Calculated properties

According to PBEsol, V4SeS3 [Pm] has a R(589 nm) of 54.57 %, a n at 589 nm of 3.255, a n at 193 nm of 2.311 and an imaginary part of the refractive index at 193 nm of 2.245.